Calculated properties

Calculations on MgZnO2 (R-3m) with r2SCAN yield a conventional cell volume (hexagonal axes) of 228.2 Å³, a number of atoms in the cell of 24 and a volume per atom of 9.508 Å³. With PBEsol, we obtain for ZnHgSeTe (Cm) a cell volume V (16 atoms) of 452.3 Å³ and a volume per atom of 28.27 Å³. Calculations on Ba<sub>5</sub>P<sub>4</sub> (Pnma) with r2SCAN+rVV10 yield a unit cell volume (Z = 4) of 1161 Å³ and a volume per atom of 32.25 Å³. Calculations on purple plague (AuAl2) (Fm-3m) with r2SCAN yield a unit cell volume of 217.1 Å³ and a number of atoms in the cell of 12. With LDA, we obtain for Ba2YInSe5 (Cmc21) a unit cell volume of 1003 Å³ and a number of atoms in the cell of 36. With r2SCANh, we obtain for Ba<sub>5</sub>(BO<sub>3</sub>)<sub>3</sub>F (Pnma) a unit cell volume (Z = 4) of 1162 Å³. With r2SCAN, we obtain for Mn3Al10 (P63/mmc) a volume of the conventional unit cell of 384.8 Å³, a number of atoms in the cell of 26 and a volume per atom of 14.80 Å³. With PBEsol, we obtain for Ni<sub>3</sub>GaVSe<sub>8</sub> (R3m) a unit cell volume (hexagonal axes, 39 atoms) of 731.0 Å³. Calculations on V<sub>2</sub>CP<sub>2</sub> (P6<sub>3</sub>/mmc) with PBEsol yield a unit cell volume (Z = 2) of 119.9 Å³ and a volume per atom of 11.99 Å³. With PBEsol, we obtain for La3B3N (P-1) a volume of the unit cell of 516.0 Å³, a number of formula units Z of 4 and a volume per atom of 18.43 Å³. With r2SCAN, we obtain for Li<sub>2</sub>CrF<sub>4</sub> (C2/m) a unit cell volume of 151.7 Å³ and a number of atoms in the cell of 14. Calculations on Co<sub>6</sub>Pt<sub>2</sub>H (P-3m1) with r2SCAN yield a volume of the unit cell of 97.74 Å³, a number of formula units Z of 1 and a volume per atom of 10.86 Å³. With MACE-MPA-0 (machine-learned potential), we obtain for ordered Ge<sub>1.5</sub>Sn<sub>1.5</sub>N<sub>4</sub> (P-6) a cell volume (14 atoms) of 205.8 Å³. With PET-OMat-S (machine-learned potential), we obtain for NiGeO<sub>3</sub> (R-3) a unit cell volume (hexagonal axes, Z = 6) of 299.0 Å³. With r2SCAN, we obtain for K<sub>16</sub>Na<sub>16</sub>TiO<sub>3</sub>(TeO<sub>3</sub>)<sub>15</sub> (P3) a conventional cell volume (Z = 1) of 1691 Å³ and a volume per atom of 17.61 Å³. With GFN1-xTB (tight binding), we obtain for AlGaAs<sub>2</sub> (P1) a conventional cell volume of 182.4 Å³, a number of formula units Z of 2 and a volume per atom of 22.80 Å³.